[mTASK] Ag2AlInO4 [C2/m]: mean electron effective mass = 0.40 m_e
[PBEsol] Ag₃C₃N₃Te₂S [Cm] (remark: doubtful: it relaxed to a cell whose proportions differ from the given one's by over 8%): mean electron effective mass = 0.35 m_e
[r²SCAN+U] V₃O₅F [P-1]: mean electron effective mass = 3.00 m_e
[r²SCAN] KBiP2S6 [P21]: mean electron effective mass = 5.00 m_e
[r²SCAN] Na₂HfTeO₆ [R-3]: mean electron effective mass = 0.54 m_e
[r²SCAN] Nb₂Te₃O₁₁ [P2₁2₁2]: mean electron effective mass = 6.80 m_e
[r²SCAN] Ca₄PbO₅ [I4/m]: mean electron effective mass = 0.98 m_e
[vdW-DF3-opt1] Ag3NO3Se [R3c]: mean electron effective mass = 0.50 m_e
[r²SCAN] Sr₄PBiS [I4mm], at 1 GPa: mean electron effective mass = 0.15 m_e
[r²SCAN+rVV10] Fr₂LiYbCl₆ [Fm-3m]: mean electron effective mass = 11.00 m_e
[r²SCAN+rVV10] Ra₂HOAt [C2/m]: mean electron effective mass = 0.77 m_e
[r²SCAN+rVV10] Ho2Se3 [Fddd]: mean electron effective mass = 0.38 m_e